crystal & symmetry & theory & volume of the unit cell (26 atoms) [Å³] \\
\hline
Rb5EuMo4O16 & P2/m & DFT-r2SCAN & 467.5 \\